DFT results

orthorhombic Bi4Sc5Se [No. 71] | r²SCAN | volume of the conventional unit cell 517.1 Å³ | number of formula units Z 2 | volume per atom 25.86 Å³
In2B2PAs3 [Cm] | GGA-PBEsol | volume of the conventional unit cell (Z = 2) 309.6 Å³
monoclinic Au2Pd6Cr [No. 12] | HSE (remark: not the ground state) | volume of the conventional unit cell (18 atoms) 280.6 Å³
rhombohedral SrBa3O3 [No. 160] | LAK | volume of the conventional unit cell (hexagonal axes, 21 atoms) 656.7 Å³
orthorhombic TiNb3C4 [No. 65] | r²SCAN | volume of the conventional unit cell (Z = 2) 175.8 Å³
hexagonal Ga3Eu2Ge [No. 191] | r²SCAN | volume of the conventional unit cell 281.0 Å³ | number of formula units Z 2
rhombohedral In5As4Sb [No. 160] | optB86b-vdW | volume of the conventional unit cell (hexagonal axes, 30 atoms) 907.7 Å³ | volume per atom 30.26 Å³
rhombohedral Hg3CdTe4 [No. 160] | GGA-PBEsol | volume of the conventional unit cell (hexagonal axes) 826.2 Å³ | number of formula units Z 3 | volume per atom 34.43 Å³
Cu3MgO4 [P42/m] | r2SCAN+U | volume of the conventional unit cell 161.3 Å³ | number of atoms in the cell 16 | volume per atom 10.08 Å³
tetragonal PtPd2Yb [No. 123] | LAK | volume of the conventional unit cell (Z = 1) 70.47 Å³ | volume per atom 17.62 Å³
monoclinic Ni8PtPd2CoB4 [No. 8] | r²SCAN | volume of the conventional unit cell 322.5 Å³ | number of atoms in the cell 32 | volume per atom 10.08 Å³
Na3PS3 [R3m] | HSE | volume of the conventional unit cell (hexagonal axes, Z = 3) 475.3 Å³ | volume per atom 22.63 Å³